pyrite-type N2Si(001) surface, 4.4 Å slab by non-SCC DFTB (tight binding) -> surface energy per unit area -0.25 J/m²